Formula, Symmetry, Theory, Result
tetragonal Y2Cu3Zn4Al, "P-4m2, tetragonal", r2SCAN, R at λ = 450 nm 42 %; R at λ = 550 nm 66 %; R at λ = 633 nm 76 %; R at λ = 650 nm 77 %
monoclinic K2TlCeS4, "P2/m, monoclinic", r2SCAN+rVV10, average Bader charge of K 0.80 e; average Bader charge of Tl 0.95 e; average Bader charge of Ce 1.94 e; average Bader charge of S -1.12 e